Simulation summary

Compound & Space group & System & Theory & Remark & Result \\
\hline
CuMg2TeO6 & P1 & - & r²SCAN+U & - & electrons per atom (filled shells, O 2p) 5.2; band centre from the valence band top (filled shells, O 2p) -2.51 eV \\
tetragonal PtAgIn$_4$ & P4/mmm & - & DFT-r2SCAN & - & reflectance (450 nm) 76 %; reflectance (550 nm) 63 %; reflectance (633 nm) 60 %; reflectance (650 nm) 61 % \\
Fe2RhSe4 & C2/m & - & DFT-HSE06 & - & calculated band gap 0.00 eV \\
orthorhombic La$_3$Mg$_2$Pt$_3$In & Amm2 & - & DFT-r2SCAN & - & calculated band gap 0.00 eV \\
monoclinic VPS$_4$ & C2/m & - & r²SCAN+rVV10 & - & electron mass (along b) 0.16 m_e; electron mass (at 29° from [101]) 0.82 m_e; electron mass (at 14° from [10−1]) 16 m_e \\
triclinic Li$_2$CdCrCl$_6$ & P1 & - & r²SCAN+U & - & formation energy -1.61 eV/atom \\
rhombohedral ordered MgTe$_{0.5}$S$_{0.5}$ & R3m & hole transport & HSE06 with spin–orbit coupling & - & Seebeck coefficient at 900 K (doping 1e+18 per cm³) 604 μV/K; Seebeck coefficient at 900 K (doping 1e+19 per cm³) 406 μV/K; Seebeck coefficient at 900 K (doping 1e+20 per cm³) 211 μV/K; Seebeck coefficient at 900 K (doping 1e+21 per cm³) 66 μV/K \\
amorphous silicon-nitrogen (42.9 at.% Si and 57.1 at.% N) & - & Fe substitutional on Si (Fe$_{Si}$), avg. over sites & DFT-HSE06 & this method missed its lab check in oxides; a learned potential made the glass & vertical level above valence band (charge -1 to -2) 3.27 eV; vertical level below conduction band (charge -1 to -2) 0.94 eV; vertical level above valence band (charge -2 to -1) 1.71 eV; vertical level below conduction band (charge -2 to -1) 2.50 eV \\